We ran r²SCAN+U on NaCuPdF6 in P42nm and found that its total magnetic moment per atom is 0.00 Bohr magnetons per atom.
When AlTi3N2 in P63/mmc is calculated with r2SCAN, the total magnetic moment per atom is 0.00 Bohr magnetons per atom.
When monoclinic Ga₃BaSbO₅ in Cm, No. 8 is calculated with r2SCAN, the total magnetic moment per atom is 0.00 Bohr magnetons per atom.
When tetragonal SnPt₃Mg₆ in P4/mmm, No. 123 is calculated with r2SCAN, the total magnetic moment per atom is 0.00 Bohr magnetons per atom.
We ran r²SCAN+U on triclinic V₂MnO₄ in P1, No. 1 and found that its total magnetic moment per atom is 0.00 Bohr magnetons per atom. In experiments on V2MnO4 (spinel, Fd-3m), the saturation moment per atom is 0.293 μB (4 K).
When cubic AgNiY₄ in F4̄3m, No. 216 is calculated with r2SCAN, the total magnetic moment per atom is 0.00 Bohr magnetons per atom.
When rhombohedral Hf₃MnK₂S₈ in R3m, No. 160 is calculated with r²SCAN+rVV10, the total magnetic moment per atom is 0.00 Bohr magnetons per atom.
We ran r²SCAN+rVV10 on rock salt PbSe in Fm3̄m, No. 225 and found that its total magnetic moment per atom is 0.00 Bohr magnetons per atom.
When trigonal OsCrAcO₆ in P312, No. 149 is calculated with r²SCAN+U, the total magnetic moment per atom is 0.00 Bohr magnetons per atom.
When orthorhombic Tc₂Sc₅C₇ in Cmmm, No. 65 is calculated with r2SCAN, the total magnetic moment per atom is 0.00 Bohr magnetons per atom.
When tetragonal Fe₂Ni₅Mn in I4/mmm, No. 139 (-1% biaxial strain parallel to (001)) is calculated with r2SCAN, the total magnetic moment per atom is 1.54 Bohr magnetons per atom.
We ran r2SCAN on V2Ni3Ru3 in Pmmm and found that its total magnetic moment per atom is 0.00 Bohr magnetons per atom.
We ran r2SCAN on cubic Pu₃MgK₄O₁₂ in Im3̄m, No. 229 and found that its total magnetic moment per atom is 0.30 Bohr magnetons per atom.
We ran r2SCAN on BaLaCo4As4 in P4/mmm and found that its total magnetic moment per atom is 0.00 Bohr magnetons per atom.
We ran r²SCAN+U on orthorhombic WO₂ in P2₁2₁2₁, No. 19 and found that its total magnetic moment per atom is 0.00 Bohr magnetons per atom.
When tetragonal NpNa₄O₅ in I4/m, No. 87 is calculated with r²SCAN+U, the total magnetic moment per atom is 0.00 Bohr magnetons per atom.
We ran HSE06+D3 on zinc blende MgSe and found that its total magnetic moment per atom is 0.00 Bohr magnetons per atom.
When La12In3Bi in P4/mmm is calculated with r2SCAN, the total magnetic moment per atom is 0.21 Bohr magnetons per atom.
We ran r2SCAN on trigonal ErEuCe₃N₅ in P3̄m1, No. 164 (remark: 4f moments left out; the magnetic order is undecided) and found that its total magnetic moment per atom is 0.84 Bohr magnetons per atom.
We ran PBEsol on Co8Ge in I4/mmm and found that its total magnetic moment per atom is 1.24 Bohr magnetons per atom.
When orthorhombic InYbCsSe₃ in Cmcm, No. 63 is calculated with r²SCAN+rVV10, the total magnetic moment per atom is 0.02 Bohr magnetons per atom.
When monoclinic RhLa₂SrO₆ in P2₁/c, No. 14 is calculated with r2SCAN, the total magnetic moment per atom is 0.10 Bohr magnetons per atom.
We ran HSE06 on the trigonal CuMgNaF₆ (112̄0) surface in P312, No. 149 (t_film = 7.7 Å) (remark: doubtful: the run may have ended in a false, metastable or unconverged electronic or spin state) and found that its total magnetic moment per atom is 0.07 Bohr magnetons per atom.
When SrMnSi in P4/nmm is calculated with r²SCAN+rVV10, the total magnetic moment per atom is 0.81 Bohr magnetons per atom.